DFT results

When the Br_S defect (site 3 of 8) in Sn₃NbS₈ [#156] (1 in every 24 substituted) is calculated with PBEsol+DMFT, the largest instantaneous moment of a d shell is 1.686 μB.